With r²SCAN, we obtain for RbErZnSe3 in No. 63 a bulk elastic modulus of 28 GPa.